| crystal | space group | functional | remark | result |
|---|---|---|---|---|
| monolayer GeSe on Ir(110) | - | r2SCAN+rVV10 | the sheet didn't stay whole | unrelaxed work of separation W_sep 4.88 J/m²; contact work function 4.84 eV |
| NbMoPt6Zn4 | I4/mmm | HSE06 | - | DOS within ~0.4 eV of E_F 0.315 states/eV per atom |